Compound & Space group & System & Theory & Result \\
\hline
L12 Al3Ta & - & - & PBEsol & lowest optical phonon at the zone centre (negative if imaginary) 198.5 cm⁻¹ \\
Cu2AuF8 & P-1 & - & r2SCAN+rVV10 & elastic constant (C24) 10.7 GPa; elastic constant (C25) -10.4 GPa; elastic constant (C26) 1.6 GPa; elastic constant (C34) 3.3 GPa; elastic constant (C35) -8.5 GPa; elastic constant (C36) -1.6 GPa \\
Ir3Ge7 & Im-3m & - & r2SCAN & wavelength (dip in reflectance) 620 nm; reflectance (dip in reflectance) 47 % \\
ordered GeAs0.5P0.5 & Aem2 & 4:4 superlattice & SOGGA & volume 18.3 Å³ per atom \\